Task: estimate the MEAM (force field) result for AlN (P42/mnm) (remark: doubtful: it relaxed to a cell whose proportions differ from the given one's by over 8%).
Answer: unit cell volume 86.66 Å³, number of atoms in the cell 8 and volume per atom 10.83 Å³

Q: What does PET-MAD-S 1.6+D3(BJ) (machine-learned potential) give for LiH (Fm-3m)?
A: The unit cell volume is 61.14 Å³ and the number of formula units Z is 4.

Q: What does r2SCAN give for Ta2WCo9 (R3m)?
A: The unit cell volume (hexagonal axes, Z = 3) is 414.6 Å³.

Task: estimate the SevenNet-l3i5 (machine-learned potential) result for K2CaSnO4 (P2/m).
Answer: unit cell volume (Z = 1) 123.8 Å³